Simulation summary

At the GGA-PBEsol level, Cu2TlBSe4 (space group I-4) shows a unit cell volume of 329.4 Å³ and a number of formula units Z of 2. According to r²SCAN, Cd<sub>3</sub>SnS<sub>4</sub> (space group I-42m, #121) has a unit cell volume (Z = 2) of 438.4 Å³. At the r²SCAN level, Fe<sub>4</sub>ZnCaLi<sub>4</sub>O<sub>10</sub> (space group P1, #1) shows a unit cell volume of 231.0 Å³ and a number of formula units Z of 1. According to PET-OMat-S (machine-learned potential), cobalt monosilicide (space group Pnma, #62) has a unit cell volume (Z = 4) of 93.59 Å³ and a volume per atom of 11.70 Å³. At the HSE06+D3(BJ) level, SiGe<sub>3</sub>S<sub>4</sub> (space group Cm, #8) shows a unit cell volume of 362.1 Å³, a number of atoms in the cell of 16 and a volume per atom of 22.63 Å³. At the rev-vdW-DF2 level, CaSbTe<sub>3</sub> (space group R-3, #148) shows a unit cell volume (hexagonal axes) of 1084 Å³, a number of formula units Z of 6 and a volume per atom of 36.14 Å³. At the GGA-PBEsol level, Cd<sub>2</sub>Zr (space group I4/mmm, #139) shows a unit cell volume (Z = 2) of 122.8 Å³. According to r²SCAN, AlN (space group Fm-3m) has a unit cell volume (8 atoms) of 65.91 Å³. According to rVV10, C<sub>16</sub>H<sub>8</sub>F<sub>2</sub>N<sub>2</sub>O<sub>2</sub> (space group P2<sub>1</sub>/c, #14) has a unit cell volume (Z = 2) of 585.5 Å³. At the r²SCAN level, AlVGe (space group P3<sub>2</sub>12, #153) shows a unit cell volume of 131.0 Å³ and a number of atoms in the cell of 9. According to PET-OMat-S (machine-learned potential), Hf2PdNiSi4 (space group Pm) has a unit cell volume (Z = 1) of 125.7 Å³. At the TM level, Zn3Al5 (space group Cmmm) shows a unit cell volume (Z = 2) of 243.3 Å³.